HSEsol predicts that ordered AlAs₀.₂Sb₀.₈ (space group No. 160) (pressurized to 1.5 GPa) has a lowest optical phonon at the zone centre (negative if imaginary) of 39.91 cm⁻¹.

r2SCAN gives ordered CdS₀.₇₅Se₀.₁₂₅Te₀.₁₂₅ (space group No. 160) (uniaxially strained by +2% along [0001]) a lowest optical phonon at the zone centre (negative if imaginary) of 17.29 cm⁻¹.

r2SCAN predicts that Cs₂PbS₃SeTh (space group No. 6) has a lowest optical phonon at the zone centre (negative if imaginary) of 33.94 cm⁻¹, a mean electronic relative permittivity of 5.189 and a long-wavelength refractive index (mean over directions) of 2.278.

PBEsol predicts that GeNi₂PdPtSi (space group No. 99) (uniaxially strained by -2.4% along [110]) has a lowest optical phonon at the zone centre (negative if imaginary) of 89.82 cm⁻¹.

PET-OMat-S (machine-learned potential) predicts that Ta5Cr4Co (space group P4/mmm) has a lowest optical phonon at the zone centre (negative if imaginary) of 42.16 cm⁻¹.

HSE06+D3(BJ) gives C2N2Se (space group Cmce) (at 6 GPa) a lowest optical phonon at the zone centre (negative if imaginary) of -26.11 cm⁻¹.

PET-OMAD-S (machine-learned potential) predicts that scheelite-type yttrium orthovanadate has a lowest optical phonon at the zone centre (negative if imaginary) of 149.4 cm⁻¹.

PBEsol predicts that Hg₅Mg₂S₇ (space group No. 160) (under +4.5% shear between [0001] and [11̄00]) has a lowest optical phonon at the zone centre (negative if imaginary) of 14.96 cm⁻¹.

r2SCAN gives O₄SnZr (space group No. 7) a lowest optical phonon at the zone centre (negative if imaginary) of 135.9 cm⁻¹.

EAM (force field) gives Au₃Mo (space group No. 139) (remark: doubtful: it relaxed to a cell whose proportions differ from the given one's by over 8%) a lowest optical phonon at the zone centre (negative if imaginary) of 81.27 cm⁻¹.

PBEsol gives CsLi₂RbSe₄Ti (space group No. 3) a lowest optical phonon at the zone centre (negative if imaginary) of 22.41 cm⁻¹, a mean electronic relative permittivity of 4.408 and a long-wavelength refractive index (mean over directions) of 2.100.

HSE06 gives BeCd₃SeTe₃ (space group No. 160) a lowest optical phonon at the zone centre (negative if imaginary) of 25.69 cm⁻¹.